{"compound": "Sr5In3", "space_group": "I4/mcm, no. 140", "method": "r2SCAN+rVV10", "net magnetic moment [μB/atom]": 0.00}
{"compound": "Si10O19", "space_group": "P1, no. 1", "method": "r²SCAN", "net magnetic moment [μB/atom]": 0.00}
{"compound": "RbPb2Lu4Te3", "space_group": "R-3m, no. 166", "method": "r²SCAN", "net magnetic moment [μB/atom]": 0.00}
{"compound": "SrCu2SiS4", "space_group": "I-42m, no. 121", "method": "r2SCAN+rVV10", "net magnetic moment [μB/atom]": 0.00}
{"compound": "LaNi2RuB2", "space_group": "Cccm, no. 66", "method": "r²SCAN", "net magnetic moment [μB/atom]": 0.00}
{"compound": "Cs2MnFeCl6", "space_group": "P-3m1", "method": "r2SCAN+rVV10", "net magnetic moment [μB/atom]": 0.00}
{"compound": "NaMnF3", "space_group": "Pm-3m, no. 221", "method": "PBE", "net magnetic moment [μB/atom]": 0.00}
{"compound": "AgCuCl2", "space_group": "R3m, no. 160", "method": "r2SCAN+rVV10", "net magnetic moment [μB/atom]": 0.00}
{"compound": "IrZn2Ga", "space_group": "F-43m, no. 216", "method": "PBE", "net magnetic moment [μB/atom]": 0.00}
{"compound": "Pt2CuAg", "space_group": "R-3m, no. 166", "method": "r²SCAN", "net magnetic moment [μB/atom]": 0.00}
{"compound": "K2PoF6", "space_group": "P-31m, no. 162", "method": "PBEsol", "net magnetic moment [μB/atom]": 0.00}
{"compound": "TiMoB4", "space_group": "Pmmm, no. 47", "method": "r²SCAN", "net magnetic moment [μB/atom]": 0.00}